- Fe2CoSi (space group Immm): DFT (r2SCAN) L* (CIELAB colour) 76, a* coordinate in CIELAB color space 0.00, b* (CIELAB color) 2, CIELAB chroma 2
- AuEuGe (space group Imm2, #44): DFT (r2SCAN) electron occupation of the 5d subshell per europium atom 1.7, europium 5d band centre (filled states only, Fermi level at zero) -3.68 eV, electron occupation of the 4f subshell per europium atom 6.8, europium 4f band centre (filled states only, Fermi level at zero) -0.43 eV, electron occupation of the 5d subshell per gold atom 9.6, gold 5d band centre (filled states only, Fermi level at zero) -5.24 eV